1. barium manganese arsenide Ba₄MnAs₄ (space group P4₂/nmc, tetragonal): r2SCAN+SOC magnetocrystalline anisotropy constant 0.40 MJ/m³, magnetic anisotropy energy (MAE) 0.76 meV per magnetic atom, spin magnetisation 0.12 T
2. yttrium manganese carbide Y₂MnC₂ (space group Pnma, orthorhombic): r2SCAN+SOC magnetocrystalline anisotropy constant 0.062 MJ/m³, magnetic anisotropy energy (MAE) 0.030 meV per magnetic atom
3. VRh5Zn4 (space group P4/mmm): r2SCAN+SOC magnetocrystalline anisotropy constant 0.12 MJ/m³, magnetic anisotropy energy (MAE) 0.099 meV per magnetic atom, spin magnetisation 0.07 T
4. yttrium iron aluminum germanide Y₂FeAl₄Ge₂ (space group I4/mmm, tetragonal): r2SCAN+SOC magnetocrystalline anisotropy constant 0.029 MJ/m³
5. chromium nickel boride Cr₂NiB₂ (space group P4/mbm, tetragonal): r2SCAN+SOC magnetocrystalline anisotropy constant -0.33 MJ/m³, magnetic anisotropy energy (MAE) -0.046 meV per magnetic atom
6. Cr₂GeTe₆ (space group P-31m, trigonal): r2SCAN+SOC magnetocrystalline anisotropy constant -0.65 MJ/m³, magnetic anisotropy energy (MAE) -0.48 meV per magnetic atom